Simulation summary

| crystal | space group | system | theory | outward shift δz of outer La atoms with respect to mid-slab [Å] |
|---|---|---|---|---|
| (111)-oriented La3In5 surface | Cmcm | top layer La, then La and 2 In | r²SCAN | -0.09 |